First-principles data

* Co10GaB3 (space group Fm-3m), interstitial Sb: r²SCAN (remark: with one Ga atom pushed out of its site, with the framework broken) binding energy for single-Sb insertion 0.73 eV